Calculated properties

At the HSE level, CuPdSc2 in P4/mmm, #123 shows a volume of the conventional unit cell (4 atoms) of 70.79 Å³.

At the PET-OMat-S+D3(BJ) (machine-learned potential) level, Hg2SbI2 in P-1, #2 shows a volume of the conventional unit cell (10 atoms) of 347.6 Å³ and a volume per atom of 34.76 Å³.

At the revPBE level, beta-HfB2O5 shows a volume of the conventional unit cell (Z = 4) of 283.2 Å³.

At the HSE level, Zr2SnN in P63/mmc shows a volume of the conventional unit cell (8 atoms) of 136.9 Å³ and a volume per atom of 17.12 Å³.

According to GGA-PBEsol, Cu3Ni3Mn2 in R32, #155 has a volume of the conventional unit cell (hexagonal axes, 24 atoms) of 277.7 Å³ and a volume per atom of 11.57 Å³.

At the LDA level, Cs2SiF6 in Fm-3m shows a volume of the conventional unit cell (Z = 4) of 640.3 Å³.

At the r²SCAN level, Ba2Au4Ge3Bi in P-4m2, #115 shows a volume of the conventional unit cell (Z = 1) of 243.4 Å³.

According to r²SCAN, Al7Ta4Sc2 in R-3m, #166 has a volume of the conventional unit cell (hexagonal axes, Z = 3) of 664.2 Å³.

At the RPBE level, MoWN2 in P-6m2, #187 shows a volume of the conventional unit cell of 41.62 Å³, a number of formula units Z of 1 and a volume per atom of 10.40 Å³.

According to r2SCAN+rVV10, BiSe2 (bismuth diselenide) in C2/m, #12 has a volume of the conventional unit cell (Z = 4) of 334.6 Å³.

At the GGA-PBEsol level, AlGaInN3 in Cc, #9 shows a volume of the conventional unit cell (Z = 4) of 294.2 Å³.

According to r²SCAN, Rh3ThB in Pm-3m, #221 has a volume of the conventional unit cell (Z = 1) of 76.85 Å³ and a volume per atom of 15.37 Å³.

According to GGA-PBE, tetragonal pentavanadium trisilicide has a volume of the conventional unit cell (Z = 4) of 417.6 Å³.

According to GGA-PBEsol, Ni2MgLa in Pmma, #51 has a volume of the conventional unit cell of 151.1 Å³ and a number of atoms in the cell of 8.

According to GGA-PBE, BiRhGd in Pnma, #62 has a volume of the conventional unit cell (Z = 4) of 279.0 Å³.

At the r2SCAN+rVV10 level, AuSbO2 in Cmcm shows a volume of the conventional unit cell (16 atoms) of 243.2 Å³.